DFT results

RhCuGa2 [Cmme, no. 67]; r2SCAN; enthalpy of formation: -0.47 eV atom⁻¹
P6/mmm FeSn(0001)/P-3m1 SrMg2Sb2(0001) stack; r²SCAN+rVV10 (remark: this method failed a lab check: work of separation); ideal work of separation: 1.32 J/m²